Simulation summary

defect chalcopyrite cadmium indium selenide by r2SCAN+rVV10 => C16 0.6 GPa
lead bromide iodide (space group Pnma), tellurium dopant on an iodine site by r2SCAN+rVV10 with HSE06 band edges (remark: further charges may be stable) => charge-state transition level (3+/0) referenced to the VBM 0.94 eV, charge-state transition level (3+/0) under the CBM 2.32 eV, acceptor ionization energy (0/-) 1.11 eV, charge-state transition level (0/-) under the CBM 2.15 eV
GaInLi2Se4 (space group I-4) by GW (G0W0@r2SCAN) => calculated Eg 3.35 eV
aluminum nitride, boron dopant on an aluminum site paired with a carbon dopant on a nitrogen site by HSE06 => complex binding energy for B_Al^+ + C_N^+ → (B_Al–C_N)^2+ (> 0 is attractive) 1.79 eV, complex binding energy for B_Al^0 + C_N^0 → (B_Al–C_N)^0 (> 0 is attractive) 0.78 eV, complex binding energy for B_Al^0 + C_N^- → (B_Al–C_N)^- (> 0 is attractive) 0.47 eV
Mo4W3 (space group C2/m) by MACE-MPA-0 (machine-learned potential) => bulk elastic modulus 335 GPa
PrTeCl (space group P4/nmm) by r2SCAN+rVV10 and r2SCAN => Fröhlich coupling constant α for electrons 0.955, conduction-band polaron binding energy 22 meV, polaron mass for electrons 0.46 m_e, Fröhlich polaron coupling constant for holes 1.07, hole polaron binding energy 26 meV, polaron effective mass mp* (holes) 0.53 m_e
wurtzite-derived MoZn3N4, silicon dopant on a nitrogen site (site 2 of 3), sublattice concentration 1/16 by PBEsol => calculated occupied-unoccupied gap 0.019 eV
CdAg2P2S6 (space group C2/c), at T = 300 K by r2SCAN+rVV10 => median free path ℓ of the phonons that carry heat 38 nm, median phonon group velocity (heat-carrying modes) 2.0 km s⁻¹, median τ of heat-carrying phonons 17 ps
Ga5Ir2Ba2 (space group P4/mmm) by r2SCAN => g(EF) 0.55 per eV per atom
GaRuTi (space group I4mm) by r2SCAN => EFG tensor eigenvalue Vzz for Ti -0.36 ×10²¹ V/m², η of the EFG at Ti 0.00, abs(CQ) for Ti 2.16 MHz, highest ν_NQR(Ti) 0.463 MHz, EFG tensor eigenvalue Vzz for Ru -8.21 ×10²¹ V/m², η of the EFG at Ru 0.00
Hg2Cd4S5Se (space group P3m1), neutral vacancy on the cadmium sublattice (site 4 of 4), pure-element reservoirs, 36-atom supercell by PBEsol => defect formation enthalpy ΔHf 3.67 eV
Cr3Ta4 (space group P6/mmm), +3.6% strain applied along the [0001] axis by BEEF-vdW => density of states within about 0.2 eV of the Fermi energy 0.865 states/eV per atom, strain energy Es 18.90 meV/atom, uniaxial stress σ (positive in tension) 10.53 GPa
IrRh2MgC (space group P4/mmm) by r2SCAN => shear modulus 109 GPa, modulus of elasticity in tension 284 GPa, Poisson's coefficient ν 0.30, calculated density 10.9 g/cm^3, bulk modulus B 230 GPa, universal anisotropy index (5G_V/GR + KV/KR − 6) 0.44
Au13Pt2 (space group P-1) by r2SCAN => Fermi-level DOS including spin-orbit effects 0.30 per eV per atom
PdSe2O5 (space group C2/c), Er on Pd's site by r2SCAN+rVV10 with HSE06 band edges (remark: further charges may be stable) => PL band width W(300 K) for hole capture by the 0 state 0.49 eV
Cu4NiAg (space group Amm2) by EAM (force field) => Debye characteristic temperature from elastic data 236.2 K
tetragonal perovskite potassium manganese fluoride (space group I4/mcm) by r2SCAN+U => EFG tensor eigenvalue Vzz for K -0.89 ×10²¹ V/m², η of the EFG at K 0.00, abs(CQ) for K 1.29 MHz, highest ν_NQR(K) 0.646 MHz, EFG tensor eigenvalue Vzz for Mn 0.24 ×10²¹ V/m², η of the EFG at Mn 0.00
ordered CaMg0.5Zn0.5 (space group P4/mmm) by r2SCAN => volume-normalized absorption cross section of a small nanosphere in water (400–700 nm) 34 μm²/μm³, volume-normalized absorption cross section of a small nanosphere in water (700–1350 nm) 7.1 μm²/μm³
Mn3Gd2Sb4S12 (space group P-1) by r2SCAN => average net Bader charge per Gd atom 1.94 e, average net Bader charge per Mn atom 1.27 e, average net Bader charge per Sb atom 1.29 e, average net Bader charge per S atom -1.07 e
TiPt6Pd (space group P4/mmm), at 10 GPa by PET-OMAD-S (machine-learned potential) (remark: without LO-TO splitting) => ω_max(Γ) 226 cm^-1
HgCuLi2F8 (space group C2/m) by r2SCAN => CBM effective mass 10.00 m_e
YNi6Si4 (space group P-6m2) by r2SCAN => volume-normalized absorption cross section of a small nanosphere in water (400–700 nm) 17 μm²/μm³, volume-normalized absorption cross section of a small nanosphere in water (700–1350 nm) 7.1 μm²/μm³
Ba2Pt7O18 (space group P-1) by r2SCAN => net spin moment 0.00 Bohr magnetons per atom
Al3Pt4ScSr2 (space group P-4m2) by r2SCAN => average net Bader charge per Sr atom 1.40 e, average net Bader charge per Sc atom 1.55 e, average net Bader charge per Pt atom -2.37 e, average net Bader charge per Al atom 1.71 e
K3TmP2O8 (space group P2_1/m) by r2SCAN => phonon cutoff frequency 1136 cm^-1, maximum longitudinal phonon frequency at the Gamma point 1136 cm^-1, mean phonon frequency 410 cm^-1, Debye temp. (from avg. phonon frequency) 787 K, width of the largest phonon bandgap 314 cm^-1, vibrational energy at 0 K 76.3 meV/atom
Y7Ir2Se2 (space group Imm2) by r2SCAN (remark: metallic, and in good metals electrons carry most of the heat) => Pugh ratio (K/G) 2.05, longitudinal sound velocity 4.14 km s⁻¹, transverse speed of sound 2.25 km s⁻¹, vm 2.51 km s⁻¹, Debye temperature 255 K, minimum lattice thermal conductivity 0.56 W/(m·K)
AgYBaTe2Se (space group C2/m) by r2SCAN+rVV10 => pressure derivative of the band gap -42.2 meV/GPa, calculated bandgap volume deformation potential αV 1.75 eV, calculated V(∂Eg^dir/∂V) 0.45 eV, bulk modulus B 41.5 GPa
Cu4CoNb (space group F-43m) by PET-OMat-S (machine-learned potential) => longitudinal wave speed cL in a polycrystal 5.272 km s⁻¹, transverse wave speed cT in a polycrystalline solid 2.654 km s⁻¹, Debye characteristic temperature from elastic data 380.5 K
W3Y2Ba6O18 (space group R-3m), electrons as charge carriers by r2SCAN + SOC => Seebeck coefficient S at room temperature and doping concentration 1e+18 cm⁻³ -716 uV/K, Seebeck coefficient S at room temperature and doping concentration 1e+19 cm⁻³ -517 uV/K, Seebeck coefficient S at room temperature and doping concentration 1e+20 cm⁻³ -319 uV/K, Seebeck coefficient S at room temperature and doping concentration 1e+21 cm⁻³ -118 uV/K
ScPtSi3 (space group Cmmm) by r2SCAN => EFG tensor eigenvalue Vzz for Sc 0.81 ×10²¹ V/m², η of the EFG at Sc 0.39, abs(CQ) for Sc 4.32 MHz, highest ν_NQR(Sc) 0.911 MHz
UPr5N6 (space group C2/m) by r2SCAN+rVV10 => calculated density 8.46 g/cm^3, energy relative to competing phases -22 meV/atom, DOS(EF) 0.29 per eV per atom
TlMn2AgTe4 (space group I-42m) by PBEsol => minimum optical phonon frequency ω_min at the Γ point (imaginary modes negative) 34.35 cm^-1